Computed values

r²SCAN gives Hf3Co2RuSn3 (P-62m, hexagonal) a magnetic moment of 0.00 μB per formula unit.